Calculated properties

Formula, Space group, Method, Absorptive part of the interband relative permittivity at 0.5 eV, Absorptive part of the interband relative permittivity at 0.75 eV, Absorptive part of the interband relative permittivity at 1 eV, Absorptive part of the interband relative permittivity at 1.25 eV, Absorptive part of the interband relative permittivity at 1.5 eV, Absorptive part of the interband relative permittivity at 2 eV
LaRhAsN, P4/nmm, r²SCAN, 15, 13, 14, 10, 9.2, 6.8